Simulation summary

1. Cu2CdO4 (I41/a), gap: HSE06, wavelength: 313, period: 100, width: 30, height: 150: Meep, on r2SCAN+U with the gap of HSE06 wire-grid polarisation extinction ratio for 313 nm light 39.1 dB, WGP transmittance at 313 nm 56 %